DFT results

Q: What does DFT (r2SCAN) give for Mn$_{3}$Hf [P3m1]?
A: The distance to the convex hull is 36 meV/atom, the cohesive energy of the solid is 4.12 eV/atom, the density of states at the Fermi energy is 0.57 per eV per atom, the Sommerfeld constant without mass enhancement is 5.36 mJ/(mol K²), the crystal density is 9.16 g/cm^3 and the formation energy per atom including spin-orbit coupling is -0.111 eV/atom.

Task: estimate the DFT (r2SCAN) result for Ni$_{2}$Co$_{13}$ [P$\bar{1}$].
Answer: distance to the convex hull 22 meV/atom, cohesive energy of the solid 4.71 eV/atom, density of states at the Fermi energy 0.89 per eV per atom, Sommerfeld constant without mass enhancement 31.3 mJ/(mol K²) and crystal density 8.93 g/cm^3